According to DFT (r2SCAN), the strontium aluminum oxide Sr2Al2O5 (Ima2) (remark: signs depend on the cell's orientation) has a second-harmonic coefficient (d33) of 0.55 pm/V, a second-harmonic coefficient (d32) of -0.31 pm/V and a second-harmonic coefficient (d31) of -0.14 pm/V.
According to DFT (r2SCAN), MoSe2 (P-6m2) (remark: signs depend on the cell's orientation) has a second-harmonic coefficient (d22) of -1.55 pm/V.
At the DFT (r2SCAN) level, ordered Hf0.75Zr0.25O2 (P1) (remark: signs depend on the cell's orientation) shows a second-harmonic coefficient (d33) of 0.15 pm/V, a second-harmonic coefficient (d12) of 0.10 pm/V, a second-harmonic coefficient (d32) of 0.06 pm/V and a second-harmonic coefficient (d13) of 0.06 pm/V.
At the DFT (r2SCAN) level, Ba2MgBi2 (Cmc21) (remark: signs depend on the cell's orientation) shows a second-harmonic coefficient (d33) of -16.0 pm/V, a second-harmonic coefficient (d32) of -8.84 pm/V and a second-harmonic coefficient (d31) of -8.81 pm/V.
At the DFT (r2SCAN) level, hexagonal Al4SiC4 (remark: signs depend on the cell's orientation) shows a second-harmonic coefficient (d33) of -10.0 pm/V and a second-harmonic coefficient (d31) of -0.35 pm/V.
According to DFT (r2SCAN), ordered MgTe0.5Se0.5 (R3m) (remark: signs depend on the cell's orientation) has a second-harmonic coefficient (d33) of 7.32 pm/V, a second-harmonic coefficient (d22) of -4.90 pm/V and a second-harmonic coefficient (d31) of -3.78 pm/V.
According to DFT (r2SCAN), ordered Mg0.5Zn0.5S (Pna2_1) (remark: signs depend on the cell's orientation) has a second-harmonic coefficient (d33) of 3.71 pm/V, a second-harmonic coefficient (d31) of -1.88 pm/V and a second-harmonic coefficient (d32) of -1.86 pm/V.
At the DFT (r2SCAN) level, the scandium aluminum selenide ScAlSe3 (Ama2) (remark: signs depend on the cell's orientation) shows a second-harmonic coefficient (d33) of -13.7 pm/V, a second-harmonic coefficient (d31) of 9.92 pm/V and a second-harmonic coefficient (d32) of -0.31 pm/V.